* NiAuAl (space group I4mm, No. 107): r2SCAN average QTAIM atomic volume of Ni 14.8 Å3, average QTAIM atomic volume of Au 20.7 Å3, average QTAIM atomic volume of Al 5.7 Å3
* V₃Br₈ (space group R3̄m, No. 166): r2SCAN+U+rVV10 average QTAIM atomic volume of V 10.8 Å3, average QTAIM atomic volume of Br 32.6 Å3
* Mg₃Pd₂Sn₂ (space group C2/m, No. 12): r2SCAN average QTAIM atomic volume of Mg 6.8 Å3, average QTAIM atomic volume of Pd 29.8 Å3, average QTAIM atomic volume of Sn 28.2 Å3
* KBi(SO4)Cl2 (space group P212121): r2SCAN average QTAIM atomic volume of K 21.3 Å3, average QTAIM atomic volume of Bi 19.5 Å3, average QTAIM atomic volume of S 3.5 Å3, average QTAIM atomic volume of Cl 33.3 Å3, average QTAIM atomic volume of O 16.1 Å3
* CaAl₂B₂₈ (space group P1, No. 1): r2SCAN average QTAIM atomic volume of Ca 11.3 Å3, average QTAIM atomic volume of Al 4.2 Å3, average QTAIM atomic volume of B 8.1 Å3
* Ba₂Sr₃Al₅Sn (space group P6̄m2, No. 187): r2SCAN average QTAIM atomic volume of Ba 28.3 Å3, average QTAIM atomic volume of Sr 23.9 Å3, average QTAIM atomic volume of Al 28.5 Å3, average QTAIM atomic volume of Sn 64.1 Å3
* Ta₃Mo₂Rh (space group Cmmm, No. 65): r2SCAN average QTAIM atomic volume of Ta 14.8 Å3, average QTAIM atomic volume of Mo 17.4 Å3, average QTAIM atomic volume of Rh 19.0 Å3
* C₅H₁₆ClN₂O₄PPd (space group P1̄, No. 2): r2SCAN+rVV10 average QTAIM atomic volume of N 10.1 Å3, average QTAIM atomic volume of H 4.9 Å3, average QTAIM atomic volume of Pd 17.8 Å3, average QTAIM atomic volume of C 8.6 Å3, average QTAIM atomic volume of P 3.6 Å3, average QTAIM atomic volume of O 18.1 Å3